Computed values

Compound  Symmetry  Functional  Result
monoclinic Li₂HgSiSSe₃  Cm  MACE-MPA-0 (machine-learned potential)  unit cell volume 380.8 Å³; number of atoms in the cell 16
tetragonal Nb₁₁O₁₄(AsO₄)₉  P4̄  r2SCAN  unit cell volume (Z = 1) 890.4 Å³
Si5C3Ge2  Imm2  PET-OMat-S (machine-learned potential)  unit cell volume 282.5 Å³; number of atoms in the cell 20
rhombohedral In₅Al₂P₄As₃  R3m  PBEsol  unit cell volume (hexagonal axes, 42 atoms) 1050 Å³